First-principles data

## SnAgPd2 (P-6m2)
PBEsol results
DOS within ~0.2 eV of EF: 0.365 states/eV per atom
Fermi-surface average of vF: 6.627 10⁵ m/s
elastic tensor component C11: 115.8 GPa
elastic tensor component C12: 127.8 GPa
elastic tensor component C13: 97.61 GPa
elastic tensor component C33: 181.9 GPa

## Fr2NaYF6 (Fm-3m)
HSE06 results
calculated direct gap Eg^dir: 8.48 eV
calculated density: 5.68 g/cm3
energy above the convex hull of competing phases: -14 meV/atom

## CsOsO3 (P63/mmc)
r2SCAN results
magnetisation μ_0M computed with the r²SCAN functional: 0.00 T

## PdBF5 (Imm2)
r2SCAN results
highest magnetic moment on any atom: 1.20 μB
magnetisation μ0M: 0.00 T
E(lowest non-FM order) − E(FM): -134 meV per magnetic atom

## h-yttrium orthoferrite (P63/mmc)
two-component LDA results
perfect-crystal positron annihilation lifetime: 154 ps

## NiLi2Sb (F-43m)
r2SCAN, from the optical spectrum results
free-carrier plasma energy: 5.37 eV

## SnScBaS (Cmcm)
r2SCAN results
calculated density: 4.96 g/cm3
energy above the convex hull of competing phases: 112 meV/atom
cohesive energy (E_coh): 4.54 eV atom⁻¹
Fermi-level density of states: 0.42 per eV per atom

## PdRhBa (Imma)
r2SCAN results
mean atomic volume: 21 Å^3/atom